Simulation summary

tetragonal CaBa2Sb2 (I-42d) by r2SCAN+rVV10 -> formation enthalpy -1.22 eV per atom
tetragonal Au2ThSi2 (I4/mmm) by r2SCAN -> formation enthalpy -0.57 eV per atom
SrNiRhCu (R3m) by r2SCAN -> formation enthalpy -0.12 eV per atom
ilmenite-type TiZnO3 by MS2 (remark: doubtful: it includes the strain energy of another functional's geometry) -> formation enthalpy -2.43 eV per atom [lab value: formation enthalpy -309.1 kcal/mol, or -2.681 eV/atom (298 K)]
rock-salt LaSe by vdW-DF-cx -> formation enthalpy -2.04 eV per atom [lab value: formation enthalpy -405 kJ/mol (cubic, 298 K)]
cubic SnCoLa3 (Pm-3m) by r2SCAN -> formation enthalpy -0.46 eV per atom
TiNbC (Cm) by mBEEF -> formation enthalpy -0.61 eV per atom
monoclinic PaPb3Tl2Se6 (C2/m) by r2SCAN+rVV10 -> formation enthalpy -0.86 eV per atom
tetragonal PbCs2Cl2F2 (I4/mmm) by r2SCAN+rVV10 -> formation enthalpy -2.42 eV per atom
MnRuCoAl (F-43m) by HSE06 (remark: doubtful) -> formation enthalpy -0.34 eV per atom
tetragonal AlGa4AgTe8 (P-42m) by r2SCAN -> formation enthalpy -0.40 eV per atom
trigonal FeLiF6 (P312) by HSE06 -> formation enthalpy -2.09 eV per atom
LaPrI6 (Amm2) by r2SCAN+rVV10 -> formation enthalpy -1.72 eV per atom
tetragonal Sn4Y6CdMg (P4/mmm) by PBEsol -> formation enthalpy -0.57 eV per atom
monoclinic ZrCe2Ba3As6 (C2/m) by r2SCAN+rVV10 -> formation enthalpy -1.43 eV per atom
orthorhombic ZrCa3O5 (Cmcm) by r2SCAN -> formation enthalpy -3.35 eV per atom
orthorhombic CoTa5 (Cmmm) by r2SCAN -> formation enthalpy 0.00 eV per atom
CoAg (P4/nmm) by PBEsol -> formation enthalpy 0.22 eV per atom
trigonal Cu2AgRb3Br8 (P-3m1) by r2SCAN+rVV10 -> formation enthalpy -1.07 eV per atom
tetragonal Ir3Si (I4/mcm) by PBEsol -> formation enthalpy -0.41 eV per atom [lab value: formation enthalpy -36.7 kcal/mol (298 K)]
orthorhombic Pt3La2Si (Pmm2) by AM05 -> formation enthalpy -1.06 eV per atom
hexagonal Pt6MoNb (P-6m2) by PET-OMat-S (machine-learned potential) -> formation enthalpy -0.44 eV per atom
orthorhombic NiSiTe (Pca21) by r2SCAN -> formation enthalpy -0.10 eV per atom
Sc3Ru2In3 (P-62m) by r2SCAN -> formation enthalpy -0.48 eV per atom